Computed values

- AgCuIn2Te4 (I-42m): PBEsol polycrystalline shear modulus in the Voigt-Reuss-Hill approximation 17.05 GPa, Young's modulus (Voigt–Reuss–Hill average) 45.71 GPa, C11 61.83 GPa, C12 40.80 GPa, C13 40.75 GPa, C33 61.35 GPa
- half-Heusler CePtBi: r2SCAN atomic volume 27.0 A^3/atom